Fm-3m NdN(100) on P4/nmm WO3(001) by r²SCAN+rVV10 with HSE06 band edges (remark: 4f levels left out) → valence offset (film less substrate) 1.89 eV, conduction offset (film less substrate) 0.723 eV
Pnma CaTiO3(001) on Fd-3m Si(110) by r²SCAN+rVV10 with HSE06 band edges → valence offset (film less substrate) -3.55 eV, conduction offset (film less substrate) -0.74 eV
film of AgScO₂(0001) [R3̄m] on LaRhO₃(110) [Pnma] by r²SCAN+rVV10 with HSE06 band edges → valence offset (film less substrate) -1.47 eV, conduction offset (film less substrate) -0.09 eV
film of ZnTe(110) [F4̄3m] on Ba₄Ta₂O₉(101̄0) [P6₃/m] by r²SCAN+rVV10 with HSE06 band edges → valence offset (film less substrate) 1.54 eV, conduction offset (film less substrate) -2.02 eV
Pnma SrZrO3(010) on Fd-3m Ge(100) by r²SCAN+rVV10 with HSE06 band edges → valence offset (film less substrate) -3.36 eV, conduction offset (film less substrate) 1.27 eV
film of SrNb₂O₆(010) [P2₁/c] on Cu₂SnS₃(010) [Cc] by r²SCAN+rVV10 with HSE06 band edges → valence offset (film less substrate) -2.37 eV, conduction offset (film less substrate) 1.54 eV
film of HgI₂(001) [P4₂/nmc] on NdBO₃(101) [Pnma] by r²SCAN+rVV10 with HSE06 band edges (remark: 4f levels left out) → valence offset (film less substrate) 0.413 eV, conduction offset (film less substrate) -4.24 eV
P21/c La2Si2O7(001) on I41/amd CaCrO4(110) by r²SCAN+rVV10 with HSE06 band edges → valence offset (film less substrate) 0.44 eV, conduction offset (film less substrate) 3.83 eV